Task: estimate the DFT (r2SCAN) result for VPtGa in P2₁/m, #11.
Answer: net magnetic moment 0.00 μB/atom

Q: What does DFT-PBEsol give for ScTiAg₄ in P4/mmm, #123?
A: The net magnetic moment is 0.09 μB/atom.

Q: What does r2SCAN+U give for La₃Mn₄AmO₁₂ in Pm, #6?
A: The net magnetic moment is 0.50 μB/atom.

Q: What does DFT (r2SCAN) give for diiron nitride in Pnnm, #58?
A: The net magnetic moment is 0.00 μB/atom.
Experiment gives Fe2N (ζ, Pbcn) a saturation moment per atom of 0.033 μB.